r2SCAN predicts that Cs-site Sr in tetragonal Cs2VCl4Br2 in I4/mmm, #139 (1 in every 8 substituted) (remark: doubtful: the result may have an error that comes from the set-up or the analysis) has an average nearest-neighbor distance at the 12-coordinate dopant site of 3.511 angstrom.